First-principles data

orthorhombic Ba4Se2STe in Pmmm, orthorhombic; DFT (LDA); Ba4Se3Te–Ba4S3Te mixing energy (Pmmm endmembers as reference): -5.242 meV per atom